| formula | space group | theory | n (PBEsol) | birefringence Δn calculated with PBEsol |
|---|---|---|---|---|
| K₂PtS₂ | Immm, orthorhombic | PBEsol, on the structure from r2SCAN+rVV10, of the electrons alone | 2.354 | 0.933 |
| K₄Po₃ | R-3m, rhombohedral | PBEsol, on the structure from r2SCAN+rVV10, of the electrons alone, at long wavelengths | 2.294 | 0.847 |
| Mg₂ScAlSe₅ | P3m1, trigonal | PBEsol, on the structure from r2SCAN+rVV10, of the electrons alone | 2.665 | 0.187 |